Simulation summary

formula & symmetry & functional & energy above the convex hull [meV/atom] & atomisation energy per atom [eV per atom] & DOS at the Fermi level [per eV per atom] & bare Sommerfeld coefficient [mJ/(mol K²)] & ρ_calc [g/cm^3] \\
\hline
Pd3Zn & Pm-3m & DFT-r2SCAN & 47 & 3.76 & 1.00 & 9.44 & 11 \\